{"compound": "Cu2BeSiSe2S2", "space_group": "Pc", "system": "carriers: holes", "method": "HSE06 with spin-orbit coupling where it matters, averaged at 300 K, over all directions", "mean hole mass in HSE06 [mₑ]": 0.66}